Calculated properties

We ran DFT (r2SCAN) on a self-trapped hole polaron in CaBi2O4 in No. 15 and found that its self-trapping energy is 0.61 eV, its trap level above the valence band edge is 1.62 eV, its structural distortion energy ΔE_dist is 1.01 eV and its migration barrier is 0.30 eV. We ran DFT (r2SCAN) on a self-localized electron in BaZrO3 in No. 140 (remark: no self-trapped carrier was found) and found that its self-trapping energy is 0.00 eV. We ran r2SCAN+rVV10 on a self-localized electron in V2O5 in No. 63 and found that its self-trapping energy is 0.21 eV, its energy level below the conduction band minimum is 0.68 eV and its structural distortion energy ΔE_dist is 0.47 eV. When a self-trapped hole polaron in ordered Mg0.5Zn0.5Se in No. 26 is calculated with r2SCAN+rVV10 (remark: no self-trapped carrier was found), the self-trapping energy is 0.00 eV. When a self-trapped hole in CsTaB2O6 in Pmn21 is calculated with DFT (r2SCAN), the self-trapping energy is 1.06 eV, the trap level above the valence band edge is 2.61 eV, the structural distortion energy ΔE_dist is 1.55 eV and the migration barrier is 0.61 eV. When a self-localized electron in AgIn5Se8 in No. 111 is calculated with r2SCAN+rVV10 (remark: no self-trapped carrier was found), the self-trapping energy is 0.00 eV. We ran DFT (r2SCAN) on a self-localized electron in sulvanite-type Cu3VSe4 (remark: no self-trapped carrier was found) and found that its self-trapping energy is 0.00 eV. When a self-trapped hole polaron in trigonal LiNbO3 is calculated with DFT (r2SCAN), the self-trapping energy is 0.73 eV, the trap level above the valence band edge is 2.11 eV, the structural distortion energy ΔE_dist is 1.38 eV and the migration barrier is 0.21 eV. We ran DFT (r2SCAN) on a self-trapped hole polaron in stannite Cu2ZnGeS4 (remark: no self-trapped carrier was found) and found that its self-trapping energy is 0.00 eV. When a self-trapped hole in Ag3PSe4 in Pmn21 is calculated with DFT (r2SCAN) (remark: no self-trapped carrier was found), the self-trapping energy is 0.00 eV. We ran r2SCAN+rVV10 on a self-localized electron in C14H14N12O6Zn in No. 2 and found that its self-trapping energy is 0.48 eV, its energy level below the conduction band minimum is 1.00 eV, its structural distortion energy ΔE_dist is 0.52 eV and its migration barrier is 0.20 eV. When a self-trapped electron in CuBSeS in Cc is calculated with DFT (r2SCAN) (remark: no self-trapped carrier was found), the self-trapping energy is 0.00 eV. We ran r2SCAN+rVV10 on a self-trapped hole polaron in C4H12CaO10 in No. 2 and found that its self-trapping energy is 0.92 eV, its trap level above the valence band edge is 2.32 eV and its structural distortion energy ΔE_dist is 1.40 eV. When a self-trapped hole polaron in BaGa2Ge2O8 in No. 14 is calculated with DFT (r2SCAN), the self-trapping energy is 0.92 eV, the trap level above the valence band edge is 2.21 eV and the structural distortion energy ΔE_dist is 1.29 eV. We ran DFT (r2SCAN) on a self-trapped hole polaron in Ba4TiN4 in No. 2 (remark: no self-trapped carrier was found) and found that its self-trapping energy is 0.00 eV. We ran DFT (r2SCAN) on a self-localized electron in AgZn3InS5 in No. 1 (remark: no self-trapped carrier was found) and found that its self-trapping energy is 0.00 eV. We ran DFT (r2SCAN) on a self-trapped hole polaron in MgZrN2 in No. 141 (remark: no self-trapped carrier was found) and found that its self-trapping energy is 0.00 eV. When a self-trapped hole in MgHg2S3 in Imm2 is calculated with r2SCAN+rVV10 (remark: no self-trapped carrier was found), the self-trapping energy is 0.00 eV. When a self-localized electron in LiNb3O8 in No. 63 is calculated with DFT (r2SCAN), the self-trapping energy is 0.01 eV, the energy level below the conduction band minimum is 0.76 eV and the structural distortion energy ΔE_dist is 0.75 eV. We ran DFT (r2SCAN) on a self-localized electron in Ag2BeSnS4 in No. 82 (remark: no self-trapped carrier was found) and found that its self-trapping energy is 0.00 eV. When a self-trapped hole polaron in NbO(AsO4) in No. 85 is calculated with DFT (r2SCAN), the self-trapping energy is 0.60 eV, the trap level above the valence band edge is 1.82 eV, the structural distortion energy ΔE_dist is 1.22 eV and the migration barrier is 0.29 eV. When a self-trapped hole in R-Nb2O5 in C2/m is calculated with DFT (r2SCAN), the self-trapping energy is 0.53 eV, the trap level above the valence band edge is 1.67 eV, the structural distortion energy ΔE_dist is 1.14 eV and the migration barrier is 0.15 eV. When a self-trapped hole in Ba5SrO6 in C2/m is calculated with DFT (r2SCAN), the self-trapping energy is 0.25 eV, the trap level above the valence band edge is 0.85 eV and the structural distortion energy ΔE_dist is 0.60 eV. When a self-localized electron in Cs2Ba3Cu2Sb2S10 in No. 12 is calculated with r2SCAN+rVV10, the self-trapping energy is 0.77 eV, the energy level below the conduction band minimum is 1.61 eV and the structural distortion energy ΔE_dist is 0.84 eV. When a self-trapped hole polaron in diamond-cubic Ge is calculated with DFT (r2SCAN) (remark: no self-trapped carrier was found), the self-trapping energy is 0.00 eV.